At the DFT (PBEsol) level, SiGe (I-4m2) shows a volume of the unit cell of 66.46 Å³ and a number of formula units Z of 2.
At the DFT (r2SCAN) level, Al3Ni2Ru4Ti2Si (I4mm) shows a cell volume of 315.0 Å³ and a number of atoms in the cell of 24.
According to rVV10, Al3InP3Sb (P3m1) has a conventional cell volume of 196.7 Å³ and a number of formula units Z of 1.
According to MACE-MPA-0 (machine-learned potential), ZrPt7Ge2 (I4/mmm) has a unit cell volume of 334.3 Å³ and a number of atoms in the cell of 20.
At the r²SCAN+rVV10 level, ZnBaRaN2 (P4/nmm) shows a volume of the unit cell (Z = 2) of 230.5 Å³.
According to DFT (r2SCAN), SnGaLa4Ge4 (P4/m) has a unit-cell volume (Z = 1) of 259.4 Å³ and a volume per atom of 25.94 Å³.
At the DFT-LDA level, Mg4TeSeCl4 (C2/m) shows a volume of the conventional unit cell (20 atoms) of 439.0 Å³.
According to DFT (PBEsol), TaNb2Ru8Co (Cm) has a volume of the conventional unit cell of 336.5 Å³ and a number of formula units Z of 2.
At the MACE-MPA-0+D3(BJ) (machine-learned potential) level, MoSSe (P3m1) shows a unit cell volume of 226.6 Å³ and a number of atoms in the cell of 12.
According to GFN1-xTB (tight binding), Pb4SSe2Te (R3m) has a unit-cell volume (hexagonal axes, 24 atoms) of 630.7 Å³ and a volume per atom of 26.28 Å³.
At the r²SCAN+rVV10 level, MoLi2Br6 (R-3) shows a unit cell volume (hexagonal axes) of 678.8 Å³ and a number of atoms in the cell of 27.
At the DFT (r2SCAN) level, AgLi3I4 (Fmm2) shows a unit cell volume (32 atoms) of 1072 Å³.
According to hybrid DFT (HSE06), Ga2AgAsS2 (I-4m2) has a cell volume of 267.4 Å³ and a number of formula units Z of 2.
At the PET-OMat-S (machine-learned potential) level, BaHfSb2 (R-3m) shows a unit-cell volume (hexagonal axes, Z = 3) of 390.8 Å³.
At the MACE-MPA-0 (machine-learned potential) level, GaAl3In4O12 (R3) shows a cell volume V (hexagonal axes) of 661.1 Å³ and a number of formula units Z of 3.
According to HSEsol, AlBe3AsTe3 (Pmn2_1) has a unit cell volume (Z = 2) of 353.8 Å³.